DFT results

Task: estimate the r2SCAN+rVV10 result for Ba2MgGa2As4 (C2/m, No. 12).
Answer: ΔEf -0.9 eV atom⁻¹

Task: estimate the MACE-MPA-0 (a learned potential that was trained on PBE), at its own relaxed structure and not DFT's result for orthorhombic Ba2SiO4 (Pnma).
Answer: ΔEf -2.9 eV atom⁻¹
In experiments on it, the formation enthalpy is -549.03 kcal/mol (298 K).

Q: What does DFT-r2SCAN give for CuBe3AlO5 (P3m1)?
A: The ΔEf is -2.7 eV atom⁻¹.

Task: estimate the r2SCAN+rVV10 result for CaMg2H6 (P4/mmm, No. 123).
Answer: ΔEf -0.4 eV atom⁻¹

Task: estimate the LAK result for Sn2Ta2O7 (C2/m) (remark: doubtful: it includes the strain energy of another functional's geometry).
Answer: ΔEf -2.5 eV atom⁻¹

Task: estimate the DFT-r2SCAN result for Mg2InC (P4/mmm, No. 123).
Answer: ΔEf 0.2 eV atom⁻¹

Task: estimate the r2SCAN+rVV10 result for RbPdPbBi (R3m, No. 160).
Answer: ΔEf -0.3 eV atom⁻¹

Q: What does rev-vdW-DF2 give for FeSi-type MnSi?
A: The ΔEf is -0.5 eV atom⁻¹.
In experiments on it, the formation enthalpy is -60.7 kJ/mol (298 K).

Task: estimate the DFT-PBEsol result for VAuGa (P-62m, No. 189) (remark: not the ground state).
Answer: ΔEf 0.0 eV atom⁻¹

Task: estimate the r2SCANh result for GeTe (R-3m, No. 166).
Answer: ΔEf -0.1 eV atom⁻¹
In the lab, GeTe (R3m) shows a formation enthalpy of -7.8 kcal/mol (298 K).

Q: What does r2SCAN+rVV10 give for C16H12Mn3N2O16 (P-1, No. 2)?
A: The ΔEf is -0.9 eV atom⁻¹.

Task: estimate the DFT-HSE06 result for Sn2GeSi (R-3m, No. 166) (remark: doubtful: it includes the strain energy of another functional's geometry).
Answer: ΔEf 0.2 eV atom⁻¹